Computed values

| Formula | Space group | Theory | Result |
|---|---|---|---|
| Pt₄Au | C2/m, No. 12 | PBEsol | unit cell volume (10 atoms) 154.0 Å³; volume per atom 15.40 Å³ |
| NbTe5 | Cmcm | vdW-DF-cx | unit cell volume (Z = 4) 719.5 Å³ |
| zinc-blende GaP | F-43m | PBE | cell volume 170.4 Å³; number of formula units Z 4; volume per atom 21.30 Å³ |
| AgSnF₈ | C2/c, No. 15 | r2SCAN | unit cell volume (40 atoms) 556.4 Å³ |
| Ba₂In₂Se₅ | Pbca, No. 61 | rVV10 | volume of the conventional unit cell (72 atoms) 2297 Å³ |
| In₂Ga₂As₃Sb | P3m1, No. 156 | GFN1-xTB (tight binding) | volume of the unit cell 212.6 Å³; number of atoms in the cell 8; volume per atom 26.58 Å³ |
| RbKCl₂F₂ | Cmcm, No. 63 | PBEsol | unit cell volume 553.4 Å³; number of atoms in the cell 24 |
| double perovskite Sr₂TbRuO₆ | - | r2SCAN | volume of the unit cell 275.8 Å³; number of formula units Z 2 |